Computed values

According to r2SCAN+U and HSE06, MnAlSiO$_{5}$ (#58) has a total (electronic + ionic) dielectric constant of 7.1. According to r2SCAN, Mg2ZnSnF8 (Cmmm) has a total (electronic + ionic) dielectric constant of 13.1. At the r2SCAN level, AgScSe$_{2}$ (#19) shows a total (electronic + ionic) dielectric constant of 21.6. At the r2SCAN level, Pr$_{2}$O$_{2}$Se (#164) shows a total (electronic + ionic) dielectric constant of 13.7.